DFT results

r²SCAN run on K2SnF6 (P-3m1) finished: conventional cell volume (Z = 1) = 137.2 Å³
PBEsol run on Mg-Ir-Sn compound MgIr2Sn2 (Pmmn, orthorhombic) finished: cell volume = 186.3 Å³, number of formula units Z = 2
PBE0 run on tungsten chloride (WCl4) (C2/m, monoclinic) finished: conventional cell volume = 574.2 Å³, number of formula units Z = 4
r²SCAN run on barium copper chromium sulfide (BaCuCrS3) (Cmcm, orthorhombic) finished: cell volume (Z = 4) = 481.2 Å³, volume per atom = 20.05 Å³
r²SCAN run on strontium hafnium oxide (Sr4HfO6) (R-3c, rhombohedral) finished: unit-cell volume (hexagonal axes) = 1034 Å³, number of atoms in the cell = 66
r2SCAN+rVV10 run on Li4MgCdAs2Te (P3m1, trigonal) finished: conventional cell volume (Z = 1) = 186.8 Å³, volume per atom = 20.75 Å³
r²SCAN run on Ca-La-Cu compound Ca3LaCu (Cmcm, orthorhombic) finished: cell volume V (Z = 4) = 723.2 Å³
PBEsol run on BaSrS3 (I41md) finished: volume of the unit cell = 525.6 Å³, number of formula units Z = 4, volume per atom = 26.28 Å³